Simulation summary

Calculations on MgRh5Zn4 (P4/mmm) with PET-OMAD-S (machine-learned potential) yield a unit cell volume (10 atoms) of 134.0 Å³. With SevenNet-0 (machine-learned potential), we obtain for Au3PO4 (I-42m) a unit cell volume of 250.2 Å³ and a number of formula units Z of 2. Calculations on Ag2KPS4 (I-42m) with BEEF-vdW yield a unit cell volume (16 atoms) of 383.8 Å³. With r²SCAN, we obtain for AlAs4CuSi2 (I-4) a unit cell volume (16 atoms) of 336.6 Å³. With r²SCAN, we obtain for intermetallic Rh2Pd3 (R-3m) a unit cell volume (hexagonal axes, 15 atoms) of 216.3 Å³. With PBE0-1/3, we obtain for Cl2I2K2Mg (I4/mmm) a unit cell volume of 452.4 Å³, a number of formula units Z of 2 and a volume per atom of 32.32 Å³. With r²SCAN, we obtain for ScIn2N3 (Cm) a unit cell volume (144 atoms) of 2032 Å³ and a volume per atom of 14.11 Å³. Calculations on the rubidium ruthenium tantalum oxide Rb2RuTaO6 (Fm-3m) with r²SCAN yield a unit cell volume of 506.0 Å³ and a number of formula units Z of 4. Calculations on Ag3Au3Sn2 (P-6m2) with MACE-MPA-0 (machine-learned potential) yield a unit cell volume (Z = 1) of 156.8 Å³. With LDA, we obtain for Ni3Sn4 (C2/m) a unit cell volume of 239.6 Å³, a number of formula units Z of 2 and a volume per atom of 17.11 Å³. With HSE06, we obtain for intermetallic Au3Ag (Cmmm) a unit cell volume (8 atoms) of 140.4 Å³ and a volume per atom of 17.55 Å³. Calculations on Pd5Ag (P4/mmm) with LDA yield a unit cell volume of 86.81 Å³ and a number of formula units Z of 1. Calculations on cubic Mg2Sn with LDA yield a unit cell volume (12 atoms) of 295.4 Å³. With PBE, we obtain for the cesium barium europium chloride Cs2BaEuCl6 (P21/c) a unit cell volume (20 atoms) of 767.4 Å³ and a volume per atom of 38.37 Å³. Calculations on the beryllium cadmium telluride BeCd3Te4 (P-43m) with LAK yield a unit cell volume (Z = 1) of 267.7 Å³. With CHGNet 0.3.0 (machine-learned potential), we obtain for the titanium niobium oxide TiNbO4 (I-4m2) a unit cell volume (12 atoms) of 151.6 Å³ and a volume per atom of 12.63 Å³. With MACE-MPA-0 (machine-learned potential), we obtain for the hafnium zirconium titanium oxide Hf4ZrTi3O4 (Cm) a unit cell volume of 344.5 Å³ and a number of formula units Z of 2. Calculations on the iron silicide Fe3Si (Pm-3n) with r²SCAN yield a unit cell volume (8 atoms) of 92.88 Å³. Calculations on NiRu (P4/mmm) with PBEsol yield a unit cell volume (Z = 1) of 23.82 Å³ and a volume per atom of 11.91 Å³. With r2SCAN+U, we obtain for Rb2Ti2O5 (C2/m) a unit cell volume of 300.1 Å³, a number of formula units Z of 2 and a volume per atom of 16.67 Å³. Calculations on Li2O (Fm-3m) with WC yield a unit cell volume of 100.3 Å³ and a number of formula units Z of 4. With PBEsol, we obtain for Sc4CuAgGa6 (Fmm2) a unit cell volume of 820.1 Å³ and a number of atoms in the cell of 48. With PBEsol, we obtain for In4PSb3 (P3m1) a unit cell volume of 257.6 Å³ and a number of formula units Z of 1. With r²SCAN, we obtain for the potassium lithium zirconium bromide KLi3Zr2Br12 (C2) a unit cell volume of 1141 Å³ and a number of formula units Z of 2. Calculations on the cesium bismuth chloride Cs3Bi2Cl9 (P-3m1) with r2SCAN+rVV10 yield a unit cell volume (Z = 1) of 462.4 Å³. Calculations on CuFSeSr (P4/nmm) with r²SCAN yield a unit cell volume of 145.4 Å³, a number of atoms in the cell of 8 and a volume per atom of 18.18 Å³. With revTPSS, we obtain for Ge2MnNa2Se6 (I4/mcm) a unit cell volume of 1153 Å³ and a number of formula units Z of 4. With r2SCAN+U+rVV10, we obtain for Cl2MoPo (Cm) a unit cell volume of 453.4 Å³ and a number of atoms in the cell of 16. Calculations on the manganese chromium titanium oxide Mn2CrTiO6 (P1) with r2SCAN+U yield a unit cell volume (Z = 1) of 104.5 Å³. With r2SCAN+D3(BJ), we obtain for SrPbF6 (R-3) a unit cell volume (hexagonal axes) of 318.8 Å³ and a number of formula units Z of 3. With r²SCAN, we obtain for beta-Sn (I41/amd) a unit cell volume of 110.3 Å³, a number of atoms in the cell of 4 and a volume per atom of 27.58 Å³. With PBEsol, we obtain for O2Pb3S (P-3m1) a unit cell volume of 118.5 Å³, a number of formula units Z of 1 and a volume per atom of 19.75 Å³.